Computed values

| formula | symmetry | functional | result |
|---|---|---|---|
| Cr2PbRb3Cl9 | No. 5 | r2SCAN+U+rVV10 | cell volume per atom 27.8 Å3/atom |
| Sn2MgBa3O9 | No. 164 | r2SCAN | net magnetic moment μ 0.13 μB/atom |
| Al2Hf | No. 227 | r2SCAN | calculated bandgap energy 0.00 eV |
| Cs3Ge2Br5Cl2 | No. 139 | HSE06 | calculated bandgap energy 1.41 eV |